First-principles data

r2SCAN meta-GGA gives Cr2Ru in #139 a cell volume (Z = 2) of 78.06 Å³.

BEEF-vdW gives fct CoPt a cell volume (Z = 1) of 27.42 Å³ and a volume per atom of 13.71 Å³.

r2SCAN meta-GGA gives WRh2Al3 in #123 a cell volume (Z = 1) of 83.13 Å³.

MACE-MPA-0 (machine-learned potential) gives Cs3Cl2I in #187 a cell volume of 289.9 Å³ and a number of atoms in the cell of 6.

r²SCAN+U gives Ge3MoO6 in #2 a cell volume of 255.2 Å³, a number of atoms in the cell of 20 and a volume per atom of 12.76 Å³.

HSE06 hybrid DFT gives Tl2MoO2S2 in #15 a cell volume (28 atoms) of 733.4 Å³.

r2SCAN meta-GGA predicts that Pd in #225 has a cell volume (4 atoms) of 59.71 Å³.

r²SCAN+rVV10 predicts that Tl2CeI4Br2 in C2/m has a cell volume of 706.1 Å³ and a number of formula units Z of 2.

HSE06 hybrid DFT predicts that TaCuGa2 in #123 has a cell volume (4 atoms) of 58.86 Å³ and a volume per atom of 14.71 Å³.

r2SCAN meta-GGA gives CaAu2Zn in #166 a cell volume (hexagonal axes) of 254.3 Å³ and a number of atoms in the cell of 12.

GGA-PBEsol predicts that LuRhH6 in #166 has a cell volume (hexagonal axes) of 181.9 Å³ and a number of formula units Z of 3.

r²SCAN+D3(BJ) gives HfZrTa2Se8 in #12 a cell volume of 566.2 Å³, a number of formula units Z of 2 and a volume per atom of 23.59 Å³.

GGA-PBEsol gives BaSe2 in C2/m a cell volume of 180.2 Å³ and a number of formula units Z of 2.

r²SCAN+U gives LiNiVF6 in #102 a cell volume (18 atoms) of 195.5 Å³ and a volume per atom of 10.86 Å³.

GGA-PBEsol gives InAl2P3 in #156 a cell volume of 132.1 Å³ and a number of formula units Z of 1.

r2SCAN meta-GGA gives Zr9Ni8 in Immm a cell volume (34 atoms) of 579.7 Å³.

r2SCAN meta-GGA predicts that Ni3In2Ge in #191 has a cell volume of 96.30 Å³, a number of formula units Z of 1 and a volume per atom of 16.05 Å³.

SevenNet-l3i5+D3(BJ) (machine-learned potential) predicts that HfSnS3Se in P3m1 has a cell volume (Z = 1) of 137.3 Å³.

r2SCAN meta-GGA predicts that Co4Pt3Mn2 in #12 (remark: doubtful: it relaxed to a cell whose proportions differ from the given one's by over 8%) has a cell volume (18 atoms) of 240.9 Å³.

HSE12s gives GaAl3N3P in #38 a cell volume of 201.3 Å³, a number of atoms in the cell of 16 and a volume per atom of 12.58 Å³.

r2SCAN meta-GGA gives AgSi2P3 in #36 a cell volume of 470.2 Å³, a number of atoms in the cell of 24 and a volume per atom of 19.59 Å³.

GGA-PBEsol gives TiNbAlN in #187 a cell volume (Z = 2) of 107.0 Å³ and a volume per atom of 13.38 Å³.

MACE-MPA-0+D3(BJ) (machine-learned potential) predicts that CdZn4S2Te3 in #160 has a cell volume (hexagonal axes, 30 atoms) of 778.0 Å³.

HSE06 hybrid DFT predicts that CsNbI3 in #194 has a cell volume (Z = 2) of 412.3 Å³ and a volume per atom of 41.23 Å³.

GGA-PBE gives L12 LuPd3 a cell volume (Z = 1) of 68.60 Å³.

r2SCAN meta-GGA predicts that RhBe2B in #62 has a cell volume (Z = 4) of 139.7 Å³.

r2SCAN meta-GGA predicts that Sr2Rh3PdSb4 in #115 has a cell volume (Z = 1) of 224.2 Å³.

optB88-vdW predicts that YCuP2 in #119 has a cell volume (8 atoms) of 144.7 Å³.

r2SCAN meta-GGA gives SrIrSi3 in #107 a cell volume (10 atoms) of 182.2 Å³.

r2SCAN meta-GGA gives Hf2Sn in #140 a cell volume of 265.0 Å³ and a number of atoms in the cell of 12.

MACE-MPA-0 (machine-learned potential) gives Pb3Sn2S2Se3 in #160 a cell volume (hexagonal axes, 30 atoms) of 849.4 Å³.

GFN1-xTB (tight binding) gives NbSi5C3Ge3 in P3m1 a cell volume of 198.5 Å³ and a number of atoms in the cell of 12.